First-principles data

* HfRu$_2$In intermetallic (P4/mmm): mBEEF volume of the unit cell 64.57 Å³, number of formula units Z 1